DFT results

1. alpha-BaZrF₆, conduction electrons: HSE06 + spin-orbit coupling (remark: The electrons are so heavy that they may hop rather than move in bands, which the calculation assumes) 900 K Seebeck coefficient when doped to 1e+18 carriers per cubic centimeter -820 uV/K, 900 K Seebeck coefficient when doped to 1e+19 carriers per cubic centimeter -622 uV/K, 900 K Seebeck coefficient when doped to 1e+20 carriers per cubic centimeter -424 uV/K, 900 K Seebeck coefficient when doped to 1e+21 carriers per cubic centimeter -226 uV/K
2. cubic ZnIn₂S₄, free holes: r2SCAN + spin-orbit coupling 900 K Seebeck coefficient when doped to 1e+18 carriers per cubic centimeter 843 uV/K, 900 K Seebeck coefficient when doped to 1e+19 carriers per cubic centimeter 645 uV/K, 900 K Seebeck coefficient when doped to 1e+20 carriers per cubic centimeter 447 uV/K, 900 K Seebeck coefficient when doped to 1e+21 carriers per cubic centimeter 248 uV/K
3. Ca₄GeS₅ [I4, #79], free holes: r2SCAN + spin-orbit coupling 900 K Seebeck coefficient when doped to 1e+18 carriers per cubic centimeter 708 uV/K, 900 K Seebeck coefficient when doped to 1e+19 carriers per cubic centimeter 510 uV/K, 900 K Seebeck coefficient when doped to 1e+20 carriers per cubic centimeter 311 uV/K, 900 K Seebeck coefficient when doped to 1e+21 carriers per cubic centimeter 104 uV/K
4. Al₂SbAs [P-4m2, #115], conduction electrons: HSE06 + spin-orbit coupling 900 K Seebeck coefficient when doped to 1e+18 carriers per cubic centimeter -482 uV/K, 900 K Seebeck coefficient when doped to 1e+19 carriers per cubic centimeter -294 uV/K, 900 K Seebeck coefficient when doped to 1e+20 carriers per cubic centimeter -157 uV/K
5. β-GaSe [P6₃/mmc, #194], free holes: r2SCAN + spin-orbit coupling 900 K Seebeck coefficient when doped to 1e+18 carriers per cubic centimeter 579 uV/K, 900 K Seebeck coefficient when doped to 1e+19 carriers per cubic centimeter 382 uV/K, 900 K Seebeck coefficient when doped to 1e+20 carriers per cubic centimeter 193 uV/K
6. ZnScF₅ [C2/c, #15], free holes: r2SCAN + spin-orbit coupling 900 K Seebeck coefficient when doped to 1e+18 carriers per cubic centimeter 800 uV/K, 900 K Seebeck coefficient when doped to 1e+19 carriers per cubic centimeter 602 uV/K, 900 K Seebeck coefficient when doped to 1e+20 carriers per cubic centimeter 404 uV/K, 900 K Seebeck coefficient when doped to 1e+21 carriers per cubic centimeter 207 uV/K
7. orthorhombic La₂Ti₂O₇ [Cmc2₁, #36], conduction electrons: HSE06 + spin-orbit coupling 900 K Seebeck coefficient when doped to 1e+18 carriers per cubic centimeter -724 uV/K, 900 K Seebeck coefficient when doped to 1e+19 carriers per cubic centimeter -526 uV/K, 900 K Seebeck coefficient when doped to 1e+20 carriers per cubic centimeter -330 uV/K, 900 K Seebeck coefficient when doped to 1e+21 carriers per cubic centimeter -151 uV/K
8. BaSn(PO₄)₂ [C2/m, #12], free holes: HSE06 + spin-orbit coupling 900 K Seebeck coefficient when doped to 1e+18 carriers per cubic centimeter 795 uV/K, 900 K Seebeck coefficient when doped to 1e+19 carriers per cubic centimeter 597 uV/K, 900 K Seebeck coefficient when doped to 1e+20 carriers per cubic centimeter 399 uV/K, 900 K Seebeck coefficient when doped to 1e+21 carriers per cubic centimeter 205 uV/K
9. Cr₂ZrO₈ [P-3m1, #164], conduction electrons: r2SCAN + spin-orbit coupling 900 K Seebeck coefficient when doped to 1e+18 carriers per cubic centimeter -765 uV/K, 900 K Seebeck coefficient when doped to 1e+19 carriers per cubic centimeter -567 uV/K, 900 K Seebeck coefficient when doped to 1e+20 carriers per cubic centimeter -370 uV/K, 900 K Seebeck coefficient when doped to 1e+21 carriers per cubic centimeter -180 uV/K
10. Be₂Si₂AsP₃ [C2, #5], conduction electrons: HSE06 + spin-orbit coupling 900 K Seebeck coefficient when doped to 1e+18 carriers per cubic centimeter -600 uV/K, 900 K Seebeck coefficient when doped to 1e+19 carriers per cubic centimeter -404 uV/K, 900 K Seebeck coefficient when doped to 1e+20 carriers per cubic centimeter -225 uV/K, 900 K Seebeck coefficient when doped to 1e+21 carriers per cubic centimeter -99 uV/K
11. Sb4O5Br2 [P21/c], holes: HSE06 + spin-orbit coupling 900 K Seebeck coefficient when doped to 1e+18 carriers per cubic centimeter 684 uV/K, 900 K Seebeck coefficient when doped to 1e+19 carriers per cubic centimeter 487 uV/K, 900 K Seebeck coefficient when doped to 1e+20 carriers per cubic centimeter 298 uV/K, 900 K Seebeck coefficient when doped to 1e+21 carriers per cubic centimeter 137 uV/K
12. LiMgPO₄ [Pnma, #62], free holes: r2SCAN + spin-orbit coupling 900 K Seebeck coefficient when doped to 1e+18 carriers per cubic centimeter 812 uV/K, 900 K Seebeck coefficient when doped to 1e+19 carriers per cubic centimeter 613 uV/K, 900 K Seebeck coefficient when doped to 1e+20 carriers per cubic centimeter 416 uV/K, 900 K Seebeck coefficient when doped to 1e+21 carriers per cubic centimeter 223 uV/K
13. skutterudite CoAs₃, free holes: HSE06 + spin-orbit coupling 900 K Seebeck coefficient when doped to 1e+18 carriers per cubic centimeter 206 uV/K, 900 K Seebeck coefficient when doped to 1e+19 carriers per cubic centimeter 191 uV/K, 900 K Seebeck coefficient when doped to 1e+20 carriers per cubic centimeter 75 uV/K
14. Ba2Cd2As3 [C2/m], electrons: HSE06 + spin-orbit coupling 900 K Seebeck coefficient when doped to 1e+18 carriers per cubic centimeter -188 uV/K, 900 K Seebeck coefficient when doped to 1e+19 carriers per cubic centimeter -349 uV/K, 900 K Seebeck coefficient when doped to 1e+20 carriers per cubic centimeter -176 uV/K, 900 K Seebeck coefficient when doped to 1e+21 carriers per cubic centimeter -42 uV/K
15. SrPt₃Al₂ [P6/mmm, #191], free holes: HSE06 + spin-orbit coupling 900 K Seebeck coefficient when doped to 1e+18 carriers per cubic centimeter -2 uV/K, 900 K Seebeck coefficient when doped to 1e+19 carriers per cubic centimeter -2 uV/K, 900 K Seebeck coefficient when doped to 1e+20 carriers per cubic centimeter -2 uV/K, 900 K Seebeck coefficient when doped to 1e+21 carriers per cubic centimeter 1 uV/K
16. BaGe₂S₅ [Fd-3m, #227], free holes: HSE06 + spin-orbit coupling 900 K Seebeck coefficient when doped to 1e+18 carriers per cubic centimeter 739 uV/K, 900 K Seebeck coefficient when doped to 1e+19 carriers per cubic centimeter 540 uV/K, 900 K Seebeck coefficient when doped to 1e+20 carriers per cubic centimeter 343 uV/K, 900 K Seebeck coefficient when doped to 1e+21 carriers per cubic centimeter 155 uV/K